Simulation summary

FePt8 [No. 139] | vdW-DF-C09 | electronic DOS in a window of about ±0.2 eV centered on the Fermi energy 0.992 states/eV per atom | spin polarisation near the Fermi level -4.40 % | largest atomic spin magnetic moment 3.232 μ_B
Zr3RhGa3Ge2 [No. 189] | r²SCAN+SOC | electronic DOS in a window of about ±0.2 eV centered on the Fermi energy 0.690 states/eV per atom
ZrBiSe [Immm] | DFT-PBEsol | electronic DOS in a window of about ±0.2 eV centered on the Fermi energy 0.223 states/eV per atom | VRH shear modulus G 21.45 GPa | E_Hill 58.86 GPa | Poisson's ratio (Voigt–Reuss–Hill average) 0.372 | aggregate compressional wave velocity VP 3.470 km/s | polycrystalline transverse sound velocity 1.567 km/s
AuAgPd2In2 [No. 156] | hybrid DFT (HSE06) | electronic DOS in a window of about ±0.2 eV centered on the Fermi energy 0.287 states/eV per atom